{"compound": "Fr2Na3ICl4", "space_group": "Cm", "method": "DFT-HSE06", "formation energy referenced to the C2/m phases of Fr2Na3I5 and Fr2Na3Cl5 [meV per atom]": 15.02}